First-principles data

We ran GGA-PBEsol on AlGaInN3 (P63mc, no. 186) and found that its cell volume is 148.5 Å³, its number of formula units Z is 2 and its volume per atom is 12.38 Å³.

When Ga2NP (P-6m2) is calculated with LDA, the cell volume is 75.59 Å³ and the number of atoms in the cell is 4.